Computed values

Q: What does r²SCAN give for monoclinic YHO₂?
A: The formation energy per atom is -2.91 eV atom⁻¹.

Task: estimate the r²SCAN result for rhombohedral U₄BeBN₂ in R3m, No. 160.
Answer: formation energy per atom -0.74 eV atom⁻¹

Task: estimate the r²SCAN result for trigonal NbTiCN in P3m1, No. 156.
Answer: lowest optical phonon frequency at Γ (imaginary shown as negative) 138.2 cm-1, ρ_ab (phonon-limited, 300 K) 44.53 uOhm cm, c-axis resistivity due to electron-phonon scattering at 300 K 38.00 uOhm cm, e-ph coupling constant 0.585 and electron MFP at 300 K 3.301 nm

Task: estimate the r²SCAN result for rhombohedral MgTiH₄ in R-3m, No. 166.
Answer: calculated density 2.75 g/cm3, energy above the lowest-energy combination of other phases 32 meV per atom and cohesive energy 3.00 eV atom⁻¹